With HSE, we obtain for SrBi₂O₆ (P3̄1m) (under 3 GPa pressure) a computed lowest direct band-gap energy E_dir of 3.005 eV.